tetragonal NaBaCaNbO<sub>5</sub> (space group P4/nmm, no. 129) | r2SCAN | total spin moment: 0.00 μB/formula unit
tetragonal neodymium copper oxide (space group I4/mmm, no. 139) | PBEsol (remark: other calculations of this phase find no net moment) | total spin moment: 5.60 μB/formula unit
tetragonal TaAu<sub>2</sub> (space group P4/nmm, no. 129) | r2SCAN | total spin moment: 0.00 μB/formula unit
Mg6GaGe2 (space group Immm) | r2SCAN | total spin moment: 0.00 μB/formula unit
orthorhombic LiLu<sub>2</sub>CuSe<sub>4</sub> (space group Pmc2<sub>1</sub>, no. 26) | r2SCAN | total spin moment: 0.00 μB/formula unit
InAsTe3 (space group P21/m) | r2SCAN+rVV10 | total spin moment: 0.00 μB/formula unit
tetragonal ZrNbV<sub>2</sub>N<sub>4</sub> (space group P4/mmm, no. 123) | HSE06 (remark: another spin order may be lower) | total spin moment: 3.69 μB/formula unit
rhombohedral MgMn<sub>2</sub>Cr<sub>2</sub>Se<sub>6</sub> (space group R-3, no. 148) | r2SCAN | total spin moment: 0.00 μB/formula unit
monoclinic Bi<sub>3</sub>SBr<sub>3</sub> (space group P2<sub>1</sub>/m, no. 11) | r2SCAN+rVV10 | total spin moment: 0.00 μB/formula unit
triclinic AuFeIBr<sub>3</sub> (space group P1, no. 1) | r2SCANh | total spin moment: 0.00 μB/formula unit
hexagonal BaAl<sub>12</sub>O<sub>19</sub> (space group P6<sub>3</sub>mc, no. 186) | r2SCAN | total spin moment: 0.00 μB/formula unit
rhombohedral Co<sub>4</sub>Ga<sub>3</sub>Ge (space group R3, no. 146) | r2SCAN | total spin moment: 3.18 μB/formula unit
Ti4PdCu (space group P4/mmm) | OFR2 | total spin moment: 0.00 μB/formula unit
orthorhombic Sr<sub>2</sub>Bi<sub>2</sub>O<sub>5</sub> (space group Pnma, no. 62) | r2SCAN | total spin moment: 0.00 μB/formula unit
Rb2Au2P2Se6 (space group C2/m) | optB86b-vdW | total spin moment: 0.00 μB/formula unit
tetragonal Li<sub>2</sub>PbCl<sub>4</sub> (space group I4/mmm, no. 139) | r2SCAN+rVV10 | total spin moment: 0.00 μB/formula unit